Calculated properties

EAM (force field) gives monoclinic Co3Ag2Al in C2/m, monoclinic an isotropic shear modulus μ (Hill approximation) of 42.89 GPa, a Young's modulus (Voigt–Reuss–Hill average) of 116.8 GPa, a Poisson's ratio (Hill) of 0.361, a polycrystalline longitudinal elastic wave velocity vl of 4.910 km/s, a transverse sound velocity vt of the polycrystalline aggregate of 2.287 km/s and a Debye temperature from elastic constants of 316.9 K.
r²SCAN gives a neutral Au monovacancy (VAu) in tetragonal ordered Hf0.5Zr0.5Au in P4mm, tetragonal (1a site (0, 0, 0.53), Au-rich conditions) a ΔEf without atomic relaxation of 2.04 eV and a change in net magnetic moment of 0.0 Bohr magnetons.
r²SCAN gives orthorhombic LaZn in Pnma, orthorhombic a spectral width of the hyperbolic regime of 0.00 eV and a mean imaginary dielectric constant ε₂ due to interband transitions at wavelengths of 800 to 2500 nm of 35.
r²SCAN predicts that orthorhombic Ti3Ta3B4 in Amm2, orthorhombic has a ρλ along the worst axis of 11.3 ×10⁻¹⁶ Ω m² and a degree of spin polarization of the current of 6 %.
r²SCAN gives orthorhombic BaSrRuNbO6 in Fddd, orthorhombic a mass per unit volume of 6.55 g/cm3, a ΔE vs. competing phases of 39 meV per atom, a cohesive energy (E_coh) of 6.03 eV atom⁻¹ and a DOS at the Fermi level of 0.17 per eV per atom.
r²SCAN predicts that tetragonal ZrIr2Si2 in I4/mmm, tetragonal has an average volume per atom of 15 Å³/atom.
r2SCAN with spin–orbit coupling gives tetragonal K2GaAlTe4 in I-4, tetragonal a magnitude of the valence-band spin splitting of 24 meV, a VB spin-splitting coefficient α of 0.36 eV Å, a conduction-band spin splitting of 37 meV and a spin-splitting parameter α of the conduction band of 0.17 eV Å.
r2SCAN with HSE06 band edges gives antisite N on the O sublattice (NO) in tetragonal Hf2ON2 in I4/mmm, tetragonal a zero-phonon line for electron capture in charge state 0 of 2.15 eV, a structural relaxation energy after a defect of charge 0 captures an electron of 0.73 eV, an avg. phonon energy (e⁻ capture at q = 0) of 50 meV, a lower-bound Huang-Rhys factor for capture of an electron by the defect with charge 0 of 14.7 and a peak photon energy emitted if electron capture by the 0 charge state is radiative of 1.42 eV.
r2SCAN+rVV10 gives monoclinic KCeCl5 in C2/c, monoclinic an elastic constant C11 of 22.2 GPa, an elastic constant C12 of 2.2 GPa, an elastic constant C13 of 16.1 GPa, an elastic constant C22 of 9.1 GPa, an elastic constant C23 of 12.2 GPa and an elastic constant C33 of 54.6 GPa.
the study of adsorption in HSE06 (starting from r2SCAN's structures) gives monoclinic Li2Ni3O2F4(001) in C2/m, monoclinic (slab: large) a CO adsorption energy (HSE06) of -0.45 eV.
r²SCAN predicts that rhombohedral BaNiIr2 in R3m, rhombohedral has a N(EF) including spin-orbit coupling of 0.59 per eV per atom.
r²SCAN gives non-crystalline Ti3Zr2 (remark: a learned potential made the glass; some cells are partly ordered) a Kubo–Greenwood ρdc at room temperature of 167 μΩ cm.
r2SCAN+rVV10 predicts that K4Ce3HfS8 in R-3m has a magnetic moment per atom of 0.1 μB per atom.
dielectric-dependent PBE0 predicts that GaN with an a-Al0.8B0.2O1.5 overlayer (remark: a learned potential made the glass) has a theoretical Eg of the dielectric of 7.681 eV.
r2SCAN+rVV10 gives tetragonal MgGa2Se4 in I-4, tetragonal a Mg root mean square displacement (1D RMSD) at 298 K of 0.119 Å, a Ga root mean square displacement (1D RMSD) at 298 K of 0.106 Å and a Se root mean square displacement (1D RMSD) at 298 K of 0.107 Å.
r2SCAN+rVV10 with HSE06 band edges predicts that 1L-BiOI/1L-HfNCl (remark: this method failed a lab check: barrier for holes) has a barrier height for holes going from HfNCl to BiOI of -0.698 eV.
r²SCAN predicts that Pb5Se4Te in R-3m (+2% biaxial strain in the (0001) plane) has a frequency of the lowest Γ-point optical mode (negative values denote imaginary frequencies) of -32.34 cm⁻¹.
r²SCAN gives monoclinic FeSbSe in P21/c, monoclinic a per-atom electron population of the occupied Se(4p) states of 4.3 and a mean energy of the filled selenium 4p states measured from the valence band edge of -4.23 eV.
r²SCAN predicts that orthorhombic Y2Cu in Pnma, orthorhombic has an unscreened plasma energy of the conduction electrons of 2.29 eV, a lowest of the three principal unscreened plasma energies of 1.92 eV, a first (lowest) plasmon energy of 6.69 eV, a LSPR quality factor −ε′/ε″ (λ = 633 nm) of 0.18, a total solar absorptance of an opaque surface of 46 % and a visible light transmission (VLT) through a 10 nm film of 30 %.
r²SCAN gives orthorhombic Y2ZrNiCu2Al3 in Amm2, orthorhombic a 400–700 nm absorption cross section per volume of a sphere in water in the small-particle limit of 16 μm²/μm³ and a 700–1350 nm absorption cross section per volume of a sphere in water in the small-particle limit of 5.9 μm²/μm³.
r2SCAN+rVV10 gives K3InNp2S6 in C2/m an E_f of -1.6 eV atom⁻¹.
HSE06 predicts that orthorhombic CrPd2Zn in Fmmm, orthorhombic has a magnetic moment per atom of 0.0 μB per atom.
HSE06+BSE predicts that monoclinic BaAg2TiF8 in P2/m, monoclinic (under an applied pressure of 8 GPa) has a binding energy Eb of the lowest-energy direct exciton of 1.297 eV and an energy of the lowest optically active exciton of 2.334 eV.
optB86b-vdW gives V5Mo3 in P4/mmm a density of states within about 0.2 eV of the Fermi energy of 1.041 states/eV per atom.
r²SCAN gives monoclinic Nb2Mn4Al3C3 in C2/c, monoclinic a magnetic moment per atom of 0.0 μB per atom.
r²SCAN gives orthorhombic Zn(OH)F in Pnma, orthorhombic an elastic constant C11 of 152 GPa, an elastic constant C12 of 72.8 GPa, an elastic constant C13 of 54.3 GPa, an elastic constant C22 of 169 GPa, an elastic constant C23 of 43.3 GPa and an elastic constant C33 of 94.4 GPa.
r²SCAN predicts that tetragonal TaP in I41md, tetragonal has a per-atom electron population of the occupied Ta(5d) states of 4.2, an occupied Ta 5d band center relative to the Fermi level of -3.21 eV, a per-atom electron population of the occupied P(3p) states of 3.6 and an occupied P 3p band center relative to the Fermi level of -4.41 eV.
HSE06 gives interstitial H in beta-K2CO3 in C2/c a (1-/1+) level relative to the valence band maximum of 3.57 eV and a (1-/1+) level's depth below the conduction band minimum of 2.22 eV.
r²SCAN predicts that BaY6Si3B6O24F2 in P3m1 has a refractive index for light polarized perpendicular to the c axis of 1.799 and a n (E ∥ c) of 1.762.
r²SCAN predicts that monoclinic K2(BF4)F2 in Cm, monoclinic has an E_f of -2.8 eV atom⁻¹.
r2SCAN+rVV10 predicts that amorphous Ta83Al17 oxide (remark: a learned potential made the glass) has an isochoric specific heat capacity from harmonic phonons at 500 K of 0.376 J/g·K and an isochoric specific heat capacity from harmonic phonons at 600 K of 0.391 J/g·K.
r²SCAN predicts that triclinic RbAu(SO4)2 in P-1, triclinic has a per-atom electron population of the occupied O(2p) states of 4.8 and a mean energy of the filled oxygen 2p states measured from the valence band edge of -3.10 eV.